{"compound": "Pb2SbTaO6", "space_group": "Fm-3m", "method": "DFT-PBE", "volume of the unit cell [Å³]": 613.2, "number of formula units Z": 4, "volume per atom [Å³]": 15.33}
{"compound": "InAl₃N₂Sb₂", "space_group": "Cmm2, orthorhombic", "method": "DFT-r2SCAN", "volume of the unit cell [Å³]": 312.6, "number of formula units Z": 2}
{"compound": "wurtzite lithium chloride", "method": "DFT-HSE06", "volume of the unit cell [Å³]": 82.26, "number of atoms in the cell": 4, "volume per atom [Å³]": 20.57}
{"compound": "Sc₄TiSe₃", "space_group": "Cmmm, orthorhombic", "method": "DFT-HSE06", "remark": "not the ground state", "volume of the unit cell [Å³]": 339.1, "number of formula units Z": 2, "volume per atom [Å³]": 21.19}
{"compound": "Hg₂In₂Se₅", "space_group": "C2, monoclinic", "method": "r2SCAN+rVV10", "volume of the unit cell [Å³]": 511.6, "number of atoms in the cell": 18}
{"compound": "Al2SbAs", "space_group": "F-43m", "method": "PET-OMAD-S+D3(BJ) (machine-learned potential)", "volume of the unit cell (64 atoms) [Å³]": 1608}
{"compound": "Ir2WO6", "space_group": "P42/mnm", "method": "HSEsol", "volume of the unit cell [Å³]": 191.5, "number of formula units Z": 2}
{"compound": "PmTaBr8", "space_group": "P-1", "method": "r2SCAN+rVV10", "volume of the unit cell [Å³]": 1927, "number of formula units Z": 6, "volume per atom [Å³]": 32.11}
{"compound": "AlNb₂Mo", "space_group": "P4/mmm, tetragonal", "method": "PET-OMat-S (machine-learned potential)", "volume of the unit cell [Å³]": 68.19, "number of formula units Z": 1, "volume per atom [Å³]": 17.05}
{"compound": "Si5Ge3", "space_group": "P-43m", "method": "DFT-PBE", "volume of the unit cell [Å³]": 173.4, "number of atoms in the cell": 8}
{"compound": "ZrGeTe", "space_group": "P4/nmm, tetragonal", "method": "optB86b-vdW", "volume of the unit cell (6 atoms) [Å³]": 129.8}
{"compound": "ordered InP₀.₂As₀.₆Sb₀.₂", "space_group": "Imm2, orthorhombic", "method": "BLYP", "volume of the unit cell [Å³]": 645.2, "number of atoms in the cell": 20}
{"compound": "Sr₃AlSbO₇", "space_group": "I4mm, tetragonal", "method": "DFT-r2SCAN", "volume of the unit cell [Å³]": 315.1, "number of atoms in the cell": 24, "volume per atom [Å³]": 13.13}
{"compound": "Sc₄GaN₅", "space_group": "C2/m, monoclinic", "method": "PET-OMat-S (machine-learned potential)", "volume of the unit cell [Å³]": 224.7, "number of formula units Z": 2, "volume per atom [Å³]": 11.23}
{"compound": "Nb₂WCo₉", "space_group": "P4/mmm, tetragonal", "method": "DFT-r2SCAN", "volume of the unit cell (12 atoms) [Å³]": 140.2}
{"compound": "t-hafnium oxide", "method": "DFT (LDA)", "volume of the unit cell (6 atoms) [Å³]": 63.56, "volume per atom [Å³]": 10.59}